Simulation summary

Crystal  Space group  Case  Functional  Result
Al2 Hf1 Ir2 Mn2 Ta1  P-4m2, no. 115  -  r2SCAN  minimum Ir–Al interatomic distance 2.68 angstrom; minimum Mn–Al interatomic distance 2.68 angstrom; minimum Ta–Ir interatomic distance 2.68 angstrom; minimum Ta–Mn interatomic distance 2.68 angstrom; minimum Hf–Mn interatomic distance 2.73 angstrom
Ba3 Na1 Np1 O6  R-3c, no. 167  -  r2SCAN+U  minimum Np–O interatomic distance 2.16 angstrom; minimum Na–O interatomic distance 2.51 angstrom; minimum Ba–O interatomic distance 2.64 angstrom
ZnH2Cl2  P42/mmc  -  HSE06  calculated minimum direct energy gap 6.21 eV; calculated SOC-corrected band gap 6.18 eV
Ge(SeO3)2  Pa-3  O vacancy, in the growth that favours it most  r2SCAN with HSE06 band edges  formation energy (charge +2, Fermi level at VBM) -2.24 eV; formation energy (charge +1, Fermi level at VBM) -0.82 eV; formation energy (charge 0, Fermi level at VBM) 1.68 eV; formation energy (charge -1, Fermi level at VBM) 6.34 eV; formation energy (charge -2, Fermi level at VBM) 11.10 eV
Cu2 Ni1 O4  Fdd2, no. 43  -  r2SCAN+U  ΔE_hull 126 meV/atom; density 5.80 g/cm3
Al1 F6 Ni1 Tl1  P312, no. 149  under biaxial strain of +1.2% in the (0001) plane  HSE06  unit cell dimension a 5.223 angstrom; lattice constant c 6.089 angstrom; density 4.665 g/cm3; mean distance to the closest neighbouring atom 1.961 angstrom; shortest F nearest-neighbour distance 1.826 angstrom; largest F–ligand distance in the first coordination shell 2.031 angstrom
LiSr2PtO6  P21/c  -  r2SCAN  per-atom electron population of the occupied Pt(5d) states 6.8; DOS-weighted average of E − EF over occupied Pt 5d states -5.99 eV; per-atom electron population of the occupied O(2p) states 5.0; DOS-weighted average of E − EF over occupied O 2p states -2.13 eV
As2 Ca3 P1  P-62m, no. 189  -  r2SCAN+rVV10  average second-order on-site IFC of Ca atoms 85 N/m; average second-order on-site IFC of As atoms 101 N/m; average second-order on-site IFC of P atoms 117 N/m
C3 Ge1 Si4  P-43m, no. 215  under biaxial strain of +3% in the (001) plane  PBEsol+D3(BJ)  volume per atom 12.9 Å³/atom
YPtZn  Pnma  -  r2SCAN  per-atom electron population of the occupied Y(4d) states 2.2; DOS-weighted average of E − EF over occupied Y 4d states -2.80 eV; per-atom electron population of the occupied Pt(5d) states 9.1; DOS-weighted average of E − EF over occupied Pt 5d states -3.58 eV; per-atom electron population of the occupied Zn(3d) states 10; DOS-weighted average of E − EF over occupied Zn 3d states -7.34 eV
Cl6 Cu1 Rb1 Rh1  C2, no. 5  -  r2SCAN+U+rVV10  average QTAIM charge of Rb 0.89 e; average QTAIM charge of Cu 1.03 e; average QTAIM charge of Rh 1.04 e; average QTAIM charge of Cl -0.49 e
AcFeSbO6  P-31c  -  r2SCAN+U  volume per atom 14.1 Å³/atom